* orthorhombic BaTbAgTe3 (Cmcm): r2SCAN+rVV10 √⟨u_a²⟩ of Tb at 298 K 0.100 Å, rms vibrational amplitude of Tb in the b direction at 298 K 0.110 Å, rms displacement of Tb along c at 298 K 0.104 Å, √⟨u_a²⟩ of Te at 298 K 0.103 Å, rms vibrational amplitude of Te in the b direction at 298 K 0.108 Å, rms displacement of Te along c at 298 K 0.107 Å
* monoclinic AuRhS2 (C2/c): DFT-r2SCAN √⟨u_a²⟩ of Au at 298 K 0.076 Å, rms vibrational amplitude of Au in the b direction at 298 K 0.125 Å, rms displacement of Au along c at 298 K 0.115 Å, √⟨u_a²⟩ of Rh at 298 K 0.063 Å, rms vibrational amplitude of Rh in the b direction at 298 K 0.062 Å, rms displacement of Rh along c at 298 K 0.065 Å
* trigonal BaRu(AsO4)2 (P-3): DFT-r2SCAN rms displacement of Ba along c at 298 K 0.114 Å, 298 K rms displacement ⟨u_⊥c²⟩^(1/2) of barium atoms 0.119 Å, rms displacement of Ru along c at 298 K 0.084 Å, rms displacement of As along c at 298 K 0.093 Å, 298 K rms displacement ⟨u_⊥c²⟩^(1/2) of arsenic atoms 0.081 Å
* rhombohedral Ti2Ru3As2 (R3m): DFT-r2SCAN rms displacement of Ti along c at 298 K 0.064 Å, 298 K rms displacement ⟨u_⊥c²⟩^(1/2) of titanium atoms 0.062 Å, rms displacement of Ru along c at 298 K 0.057 Å, 298 K rms displacement ⟨u_⊥c²⟩^(1/2) of ruthenium atoms 0.056 Å, rms displacement of As along c at 298 K 0.067 Å, 298 K rms displacement ⟨u_⊥c²⟩^(1/2) of arsenic atoms 0.063 Å
* rhombohedral K3SbSeS3 (R3c): r2SCAN+rVV10 rms displacement of K along c at 298 K 0.215 Å, 298 K rms displacement ⟨u_⊥c²⟩^(1/2) of potassium atoms 0.180 Å, rms displacement of Sb along c at 298 K 0.135 Å, 298 K rms displacement ⟨u_⊥c²⟩^(1/2) of antimony atoms 0.129 Å, rms displacement of Se along c at 298 K 0.137 Å, 298 K rms displacement ⟨u_⊥c²⟩^(1/2) of selenium atoms 0.171 Å
* rhombohedral Ba3Lu4O9 (R3): DFT-r2SCAN rms displacement of Ba along c at 298 K 0.167 Å, 298 K rms displacement ⟨u_⊥c²⟩^(1/2) of barium atoms 0.094 Å, rms displacement of Lu along c at 298 K 0.065 Å, 298 K rms displacement ⟨u_⊥c²⟩^(1/2) of lutetium atoms 0.066 Å, rms displacement of O along c at 298 K 0.094 Å, 298 K rms displacement ⟨u_⊥c²⟩^(1/2) of oxygen atoms 0.103 Å
* triclinic FeMo3S4 (P-1): DFT-r2SCAN √⟨u_a²⟩ of Fe at 298 K 0.149 Å, rms vibrational amplitude of Fe in the b direction at 298 K 0.096 Å, rms displacement of Fe along c at 298 K 0.102 Å, √⟨u_a²⟩ of Mo at 298 K 0.060 Å, rms vibrational amplitude of Mo in the b direction at 298 K 0.060 Å, rms displacement of Mo along c at 298 K 0.060 Å
* ZrTeO5 (C2/c): DFT-r2SCAN √⟨u_a²⟩ of Zr at 298 K 0.051 Å, rms vibrational amplitude of Zr in the b direction at 298 K 0.057 Å, rms displacement of Zr along c at 298 K 0.064 Å, √⟨u_a²⟩ of Te at 298 K 0.044 Å, rms vibrational amplitude of Te in the b direction at 298 K 0.049 Å, rms displacement of Te along c at 298 K 0.048 Å
* Aurivillius-phase Bi2W2O9 (Pbcn): DFT-r2SCAN √⟨u_a²⟩ of O at 298 K 0.091 Å, rms vibrational amplitude of O in the b direction at 298 K 0.091 Å, rms displacement of O along c at 298 K 0.093 Å
* trigonal SrMn(PO4)2 (P-3): r2SCAN+U rms displacement of O along c at 298 K 0.105 Å, 298 K rms displacement ⟨u_⊥c²⟩^(1/2) of oxygen atoms 0.088 Å
* monoclinic Cu2HgSiTeS3 (Cm): DFT-r2SCAN √⟨u_a²⟩ of Cu at 298 K 0.132 Å, rms displacement of Cu along c at 298 K 0.135 Å, √⟨u_a²⟩ of Hg at 298 K 0.120 Å, rms displacement of Hg along c at 298 K 0.141 Å
* orthorhombic Cs3TaSe4 (Pnma): r2SCAN+rVV10 √⟨u_a²⟩ of Cs at 298 K 0.172 Å, rms vibrational amplitude of Cs in the b direction at 298 K 0.209 Å, rms displacement of Cs along c at 298 K 0.170 Å, √⟨u_a²⟩ of Ta at 298 K 0.127 Å, rms vibrational amplitude of Ta in the b direction at 298 K 0.158 Å, rms displacement of Ta along c at 298 K 0.126 Å
* tetragonal MgFeCrO4 (P4_122): r2SCAN+U rms displacement of O along c at 298 K 0.068 Å, 298 K rms displacement ⟨u_⊥c²⟩^(1/2) of oxygen atoms 0.067 Å
* orthorhombic Cs5GeAs3 (Pnma): r2SCAN+rVV10 √⟨u_a²⟩ of Cs at 298 K 0.179 Å, rms vibrational amplitude of Cs in the b direction at 298 K 0.164 Å, rms displacement of Cs along c at 298 K 0.187 Å, √⟨u_a²⟩ of Ge at 298 K 0.126 Å, rms vibrational amplitude of Ge in the b direction at 298 K 0.123 Å, rms displacement of Ge along c at 298 K 0.136 Å
* Pt2CrSe6 (C2/m): r2SCAN+rVV10 √⟨u_a²⟩ of Se at 298 K 0.097 Å, rms vibrational amplitude of Se in the b direction at 298 K 0.097 Å, rms displacement of Se along c at 298 K 0.100 Å
* rhombohedral Ba4Mn3HfO12 (R-3m): r2SCAN+U rms displacement of Ba along c at 298 K 0.087 Å, 298 K rms displacement ⟨u_⊥c²⟩^(1/2) of barium atoms 0.075 Å, rms displacement of Mn along c at 298 K 0.054 Å, 298 K rms displacement ⟨u_⊥c²⟩^(1/2) of manganese atoms 0.057 Å, rms displacement of Hf along c at 298 K 0.054 Å, 298 K rms displacement ⟨u_⊥c²⟩^(1/2) of hafnium atoms 0.055 Å